Simulation summary

We ran r2SCAN + SOC on VTiSb (space group I4/mmm) and found that its m_orb(V) for M ∥ c is -0.017 μB and its V orbital moment for magnetization along the a axis is -0.009 μB. When ScCo4Pd (space group F-43m) is calculated with r2SCAN + SOC, the Sc orbital moment for magnetization along the a axis is -0.011 μB, the Co orbital moment for magnetization along the a axis is 0.079 μB and the Pd orbital moment for magnetization along the a axis is 0.031 μB. When VCrC2 (space group R-3m) is calculated with r2SCAN + SOC, the V orbital moment for magnetization along the a axis is -0.002 μB and the Cr orbital moment for magnetization along the a axis is -0.014 μB. We ran r2SCAN + SOC on Pd9Pt2Au (space group P4/mmm) and found that its m_orb(Au) for M ∥ c is 0.029 μB and its Au orbital moment for magnetization along the a axis is 0.025 μB. We ran r2SCAN + SOC on La12Co6Al (space group Im-3) and found that its m_orb(Co) for M ∥ c is 0.041 μB and its orbital moment μ_L of Co for b-axis magnetisation is 0.044 μB. When VS2 (space group P63mc) is calculated with r2SCAN + SOC, the m_orb(V) for M ∥ c is -0.013 μB and the V orbital moment for magnetization along the a axis is -0.019 μB. When CuKCl2F (space group I4/mcm) is calculated with r2SCAN + SOC, the m_orb(Cu) for M ∥ c is 0.022 μB and the Cu orbital moment for magnetization along the a axis is 0.056 μB. We ran r2SCAN + SOC on Ga4Co4Ca3 (space group I-43m) and found that its orbital moment μ_L of Co for b-axis magnetisation is 0.063 μB and its Co orbital moment for magnetization along the a axis is 0.069 μB. When NiFeLaSi2 (space group I-4m2) is calculated with r2SCAN + SOC, the μ_orb of Ni (spins ∥ [1 −1 0]) is 0.003 μB and the μ_orb of Ni (spins ∥ [110]) is 0.003 μB. We ran r2SCAN + SOC on Rh2CrGe (space group Fm-3m) and found that its Rh orbital moment for magnetization along the a axis is -0.005 μB and its Cr orbital moment for magnetization along the a axis is 0.011 μB. We ran r2SCAN + SOC on Al2RhMn (space group P4/mmm) and found that its m_orb(Al) for M ∥ c is 0.003 μB and its Al orbital moment for magnetization along the a axis is 0.001 μB. We ran r2SCAN + SOC on W2Fe21B6 (space group Fm-3m) and found that its W orbital moment for magnetization along the a axis is -0.020 μB. We ran r2SCAN + SOC on Zn2Ni9Co (space group P4/mmm) and found that its m_orb(Co) for M ∥ c is 0.073 μB and its Co orbital moment for magnetization along the a axis is 0.069 μB. We ran r2SCAN + SOC on Ir5FeW4 (space group P4/mmm) and found that its μ_orb of Fe (spins ∥ [110]) is 0.093 μB. When FeB2 (iron diboride) (space group Pmmn) is calculated with r2SCAN + SOC, the Fe orbital moment for magnetization along the a axis is 0.003 μB and the orbital moment μ_L of Fe for b-axis magnetisation is 0.003 μB. When NbFeB3 (space group Cmcm) is calculated with r2SCAN + SOC, the m_orb(Fe) for M ∥ c is 0.028 μB. When Ni9V2Hf (space group P4/mmm) is calculated with r2SCAN + SOC, the m_orb(V) for M ∥ c is -0.007 μB and the V orbital moment for magnetization along the a axis is -0.008 μB. When VCsBr3 (space group P6_3/mmc) is calculated with r2SCAN + SOC, the m_orb(V) for M ∥ c is -0.006 μB and the orbital moment μ_L of V for b-axis magnetisation is -0.004 μB. We ran r2SCAN + SOC on MnGeO3 (space group Pmma) and found that its Mn orbital moment for magnetization along the a axis is -0.003 μB and its m_orb(Mn) for M ∥ c is -0.002 μB. We ran r2SCAN + SOC on Co(SO4)2 (space group C2/m) and found that its Co orbital magnetic moment (spin quantization axis along [1 0 −0.47]) is 0.039 μB and its orbital moment μ_L of Co for b-axis magnetisation is 0.016 μB. We ran r2SCAN + SOC on AlFe2La (space group Pmma) and found that its m_orb(La) for M ∥ c is -0.002 μB. We ran r2SCAN + SOC on CrSbTe (space group P213) and found that its Cr orbital moment for magnetization along the a axis is -0.008 μB, its Sb orbital moment for magnetization along the a axis is -0.003 μB and its Te orbital moment for magnetization along the a axis is 0.003 μB. We ran r2SCAN + SOC on TaV6Ru5 (space group Immm) and found that its orbital moment μ_L of Ta for b-axis magnetisation is -0.010 μB and its m_orb(Ta) for M ∥ c is -0.009 μB. When AuPd2V (space group Cmcm) is calculated with r2SCAN + SOC, the Pd orbital moment for magnetization along the a axis is 0.002 μB and the orbital moment μ_L of Pd for b-axis magnetisation is 0.011 μB.